First-principles data

Hf2NbCN2 (P-3m1) by PET-OMat-S (machine-learned potential) → unit-cell volume 70.47 Å³, number of formula units Z 1
Ca12MgAg5 (Immm) by DFT (r2SCAN) → unit-cell volume (36 atoms) 1158 Å³, volume per atom 32.16 Å³